compound; space group; case; functional; remark; surface energy [J/m2]
trigonal Sb1 Te2; P-3m1; (11-22) facet; r²SCAN+rVV10; perhaps lowered by a distortion; 0.3
AgSn2Se3; C2/m; (100) surface; r²SCAN+rVV10; -; 0.5
tetragonal Mn1 Mo3; P4/nmm; (104) facet; DFT-r2SCAN; -; 2.6
Sn4PS2Cl; C2; (001) surface; r²SCAN+rVV10; -; 0.3
chalcopyrite BeSiAs2; -; (116) facet; r²SCAN+rVV10; -; 1.3
hexagonal Co3 Si1; P6_3/mmc; (10-10) facet, CoSi termination above 2 Co; DFT-r2SCAN; -; 1.8
orthorhombic Au1 La1; Pnma; (001) facet, thickness t = 11.8 Å; r²SCAN+D3(BJ)-ATM; doubtful: it includes the strain energy of another functional's geometry; 1.2
tetragonal Bi1 Mg3 Pd2 Rh2; P4/nmm; (001) facet; DFT-r2SCAN; -; 0.1
Ca2CdZn2Se5; I-4m2; (100) surface; r²SCAN+rVV10; -; 0.5
YPdSn; Pnma; (001) surface, ending in Y over PdSn; DFT-r2SCAN; -; 1.5
Sr2FeTaO6; P21/c; (112) surface; DFT-r2SCAN; -; 1.3
tetragonal As1 Te1 U1; P4/nmm; (100) facet, thickness t = 6.1 Å; DFT (LDA); -; 1.2
Hf2AlN MAX phase; P6_3/mmc; (10-10) facet, thickness t = 13.7 Å; DFT-r2SCAN; -; 2.6
hexagonal B4 Ir3 Sc1; P6_3/m; (0001) facet, half a layer of B termination above ScIr3B3; DFT-r2SCAN; -; 2.5
monoclinic In23 Nb1 S48 Sb8; Pm; (101) facet; DFT-r2SCAN; -; 0.2
tetragonal Ag1 Cd1 Cu1 Si1 Te4; I-4; (110) facet; DFT-r2SCAN; may be polar; 0.4
tetragonal Mo1 Nb2; I4/mmm; (001) facet; DFT-r2SCAN; -; 2.7
monoclinic Ag2 Au6 Zn3; C2/m; (100) facet, thickness t = 9.2 Å; SG4; doubtful: it includes the strain energy of another functional's geometry; 1.2
Al2SiSe; I-42d; (211) surface; r²SCAN+rVV10; -; 1.0
YAlTiO5; C2/c; (100) surface; DFT-r2SCAN; -; 0.9
Heusler Ni2TaGa; -; (111) facet, NM calculation; r²SCAN+rVV10; -; 2.4
tetragonal Ga3 Ge1 Na1; P4/mmm; (102) facet; DFT-r2SCAN; -; 0.5
monoclinic Cu1 Ni2; C2/c; (001) facet, thickness t = 8.1 Å; DFT-r2SCAN; -; 1.8
tetragonal Hg1 Si1 Te4 Tl2; I-42m; (001) facet, thickness t = 17.5 Å; HISS; doubtful: it includes the strain energy of another functional's geometry; 0.7